{"compound": "R-3m Sr2NBr (0001) covered by Fm-3m ThN (111), fit 3", "method": "r²SCAN+rVV10", "remark": "this method failed a lab check: work of separation", "work of separation [J/m²]": 0.944}
{"compound": "P63mc BeO(11-20) on Fm-3m PbTe(110)", "method": "r²SCAN+rVV10", "work of separation [J/m²]": 0.36, "shortest distance across [Å]": 3.04, "interface dipole [eV]": -0.04}
{"compound": "Cmcm BaCu4S3 (010) covered by Fm-3m ScAs (100)", "method": "r²SCAN+rVV10", "remark": "this method failed a lab check: work of separation", "work of separation [J/m²]": 0.81}
{"compound": "P4_12_12 TeO2 (101) covered by Im-3m Ta (100)", "method": "r²SCAN+rVV10", "remark": "this method failed a lab check: work of separation", "work of separation [J/m²]": 4.09}
{"compound": "P3_121 Se (10-10) covered by Cmcm AgCuS (100)", "method": "r²SCAN+rVV10", "work of separation [J/m²]": 0.301, "shortest distance across [Å]": 2.35, "interface dipole [eV]": 0.596}
{"compound": "Pnma NiSi(011) on Pnma LaAsTe(001)", "method": "r²SCAN+rVV10", "remark": "this method failed a lab check: work of separation", "work of separation [J/m²]": 1.34}
{"compound": "P6_3/mmc SrIn2P2 (0001) covered by Pm-3m PdCu3 (110)", "method": "r²SCAN+rVV10", "remark": "this method failed a lab check: work of separation", "work of separation [J/m²]": 2.69}
{"compound": "F-43m ScPdSb (100) covered by Pnnm NiSb2 (101)", "method": "r²SCAN+rVV10", "remark": "this method failed a lab check: work of separation", "work of separation [J/m²]": 1.56}
{"compound": "P6_3/mmc Tm (0001) covered by I4_1/amd YSi2 (103)", "method": "r²SCAN+rVV10", "work of separation [J/m²]": 2.57, "shortest distance across [Å]": 2.76, "contact potential [eV]": 0.864}
{"compound": "Fm-3m PbS (111) covered by Fm-3m SrF2 (111)", "method": "r²SCAN+rVV10", "work of separation [J/m²]": 0.300, "shortest distance across [Å]": 3.04, "interface dipole [eV]": -0.191}
{"compound": "Pnma Ca3SiO (001) covered by F-43m InSb (110)", "method": "r²SCAN+rVV10", "work of separation [J/m²]": 1.24, "shortest distance across [Å]": 2.75, "interface dipole [eV]": 2.17}
{"compound": "Pnma LaGaO3 (001) covered by Fm-3m CeO2 (110)", "method": "r²SCAN+rVV10", "work of separation [J/m²]": 1.52, "shortest distance across [Å]": 2.29, "interface dipole [eV]": -1.54}
{"compound": "P3_121 BaZnO2 (0001) covered by P-3m1 MgBe2N2 (0001)", "method": "r²SCAN+rVV10", "work of separation [J/m²]": 1.49, "shortest distance across [Å]": 1.64, "interface dipole [eV]": 0.73}
{"compound": "Pnna GeAsSe (001) covered by Pm-3m Ca3BiN (100)", "method": "r²SCAN+rVV10", "work of separation [J/m²]": 1.03, "shortest distance across [Å]": 1.79, "interface dipole [eV]": -1.99}
{"compound": "P6_3/mmc Ti2AlC (0001) covered by Pm-3m PrHg (111)", "method": "r²SCAN+rVV10", "work of separation [J/m²]": 2.76, "shortest distance across [Å]": 2.89, "contact potential [eV]": -0.99}
{"compound": "Fm-3m PbTe (100) covered by P4_2/mnm TiO2 (100)", "method": "r²SCAN+rVV10", "work of separation [J/m²]": 0.444, "shortest distance across [Å]": 2.61, "interface dipole [eV]": 0.398}
{"compound": "P2_1/c NdPO4 (011) covered by Ibam SiS2 (110)", "method": "r²SCAN+rVV10", "work of separation [J/m²]": 0.321, "shortest distance across [Å]": 2.94, "interface dipole [eV]": -0.251}
{"compound": "Pm-3m RbHgF3(110) on Pm-3m RbCaF3(110), fit 2", "method": "r²SCAN+rVV10", "work of separation [J/m²]": 1.08, "shortest distance across [Å]": 2.22, "interface dipole [eV]": 0.204}
{"compound": "R-3m YOF (0001) covered by C2/m Ni3Sn4 (100)", "method": "r²SCAN+rVV10", "remark": "this method failed a lab check: work of separation", "work of separation [J/m²]": 0.58}
{"compound": "I-4 ZnIn2Se4 (100) covered by F-43m ZnSe (100), fit 2", "method": "r²SCAN+rVV10", "work of separation [J/m²]": 1.55, "shortest distance across [Å]": 2.38, "interface dipole [eV]": 0.624}
{"compound": "I4/mmm Sr3Ti2O7(001) on Pnma CaTiO3(010)", "method": "r²SCAN+rVV10", "work of separation [J/m²]": 2.76, "shortest distance across [Å]": 1.99, "interface dipole [eV]": -3.02}
{"compound": "Fddd Sc2Te3(001) on Fm-3m Cs2PtCl6(110)", "method": "r²SCAN+rVV10", "work of separation [J/m²]": 0.28, "shortest distance across [Å]": 2.64, "interface dipole [eV]": -0.17}
{"compound": "Cmcm Sr2Ta2O7 (010) covered by P-43m Cu3TaTe4 (100)", "method": "r²SCAN+rVV10", "work of separation [J/m²]": 0.678, "shortest distance across [Å]": 1.89, "interface dipole [eV]": -0.193}
{"compound": "Pnnm RuAs2 (010) covered by Pm-3m Ti3AlC (110)", "method": "r²SCAN+rVV10", "remark": "this method failed a lab check: work of separation", "work of separation [J/m²]": 3.80}